Computed values

Within r2SCAN, Tl$_4$GaAlSb$_6$ (Pm, No. 6) is found to have a volume of the unit cell (12 atoms) of 413.5 Å³.

Mn$_2$CrWO$_6$ (P1, No. 1) was studied in r2SCAN+U, where its volume of the unit cell (Z = 1) equals 111.9 Å³ and its volume per atom equals 11.19 Å³.

Within PBEsol, Hf$_3$Te (I$\bar{4}$, No. 82) is found to have a volume of the unit cell of 686.0 Å³ and a number of atoms in the cell of 32.

thortveitite (Sc2Si2O7) (C2/m) was studied in PET-OMAD-S (machine-learned potential), where its volume of the unit cell equals 252.5 Å³ and its number of formula units Z equals 2.